{"formula": "Cr3B4", "sg": "No. 71", "xc": "PBEsol", "spin magnetic moment μ_S on the chromium atom [μB]": 0.00}
{"formula": "chromium dichloride", "sg": "No. 58", "xc": "PBE+D3", "remark": "D3 may have made this false", "spin magnetic moment μ_S on the chromium atom [μB]": 3.28, "expt.": "ordered moment = 3.86 μB (distorted rutile, for Cr)"}